{"formula": "ZrO2", "sg": "P-43m, cubic", "xc": "r2SCAN", "volume of the conventional unit cell (12 atoms) [Å³]": 133.8}
{"formula": "Ga2InSbTe6", "sg": "Cm", "xc": "r2SCAN+D3(BJ)", "unit cell volume [Å³]": 627.4, "number of formula units Z": 2, "volume per atom [Å³]": 31.37}